Computed values

- WGeTi (I4mm, No. 107): GGA-PBEsol bulk modulus B 198 GPa
- K₄ZnAsP (R3m, No. 160): PET-OMAD-S (machine-learned potential) bulk modulus B 17 GPa
- HfSiC2 (P3m1): GGA-PBEsol bulk modulus B 170 GPa
- MgSr (Pm-3m): PET-OMAD-S (machine-learned potential) bulk modulus B 20 GPa
- Be₅Pd (F4̄3m, No. 216): PET-OMAD-S (machine-learned potential) bulk modulus B 146 GPa
- Ru₅Ni (Pmn2₁, No. 31): PET-OMat-S (machine-learned potential) bulk modulus B 279 GPa
- RhGeS (P2₁/c, No. 14): r²SCAN bulk modulus B 144 GPa
- Li₂B₂S₅ (Fmm2, No. 42): r²SCAN bulk modulus B 22 GPa
- Ta₅NbCN₂ (Cm, No. 8): r²SCAN bulk modulus B 290 GPa
- Na2Bi2Al3F17 (P-1), no spin: r2SCAN+rVV10 bulk modulus B 48 GPa
- Li₇NH₄ (I4/mmm, No. 139): r²SCAN bulk modulus B 36 GPa
- α-CsSnI3 (Pm-3m): PBEsol+D3(BJ) (remark: doubtful: differences from other cells or methods may come from unequal k-meshes, smearings or other settings) bulk modulus B 20 GPa
- MnFeSn4 (P4/nbm): r²SCAN bulk modulus B 66 GPa
- VRh (Cmmm): r²SCAN bulk modulus B 226 GPa
- LaRuGe₃ (I4mm, No. 107): r²SCAN bulk modulus B 105 GPa
- TiNbCSe (P3̄m1, No. 164): GGA-PBE bulk modulus B 168 GPa
- K4ZnP2 (R-3m): GGA-PBEsol bulk modulus B 18 GPa
- Cr₂WO₆ (P3̄1m, No. 162): r²SCAN bulk modulus B 261 GPa
- NaCl-type tin arsenide: PW91 bulk modulus B 65 GPa
- Mo₃TiN₄ (Pm3̄m, No. 221): r²SCAN bulk modulus B 336 GPa
- GaBPSb (P3m1, No. 156): MACE-MPA-0+D3(BJ) (machine-learned potential) bulk modulus B 82 GPa
- GaBP2 (P-4m2): GGA-PBEsol bulk modulus B 117 GPa
- hcp silver (P6₃/mmc, No. 194), relaxed from hcp: GGA-PBEsol bulk modulus B 117 GPa; vs lab value: Ag (Fm-3m): bulk modulus = 100.7 GPa (300 K)
- Eu₂ScTaN₄ (P2/m, No. 10): r²SCAN bulk modulus B 182 GPa
- RbNa₂SbS₄ (I4̄2m, No. 121): GGA-PBE bulk modulus B 19 GPa
- InGaAl2N4 (P-42m): GGA-PBEsol bulk modulus B 179 GPa
- beta-cobalt: MACE-MPA-0 (machine-learned potential) bulk modulus B 206 GPa; vs lab value: bulk modulus = 187 GPa (fcc)
- B2 CuPd (Pm-3m): r²SCAN bulk modulus B 173 GPa
- La₃(CN₂)₄I (P2₁/m, No. 11): r2SCAN+rVV10 bulk modulus B 43 GPa
- ilmenite-type MgGeO3 (R-3): GGA-PBEsol bulk modulus B 178 GPa; vs lab value: bulk modulus = 187 GPa (ilmenite, powder, isothermal, K' assumed 4, cubic anvil press XRD)
- TaV (Pm3̄m, No. 221): GGA-PBEsol bulk modulus B 201 GPa
- GaBAsSb (R3m, No. 160), (0001) in-plane biaxial strain of +2.4%: GGA-PBEsol bulk modulus B 69 GPa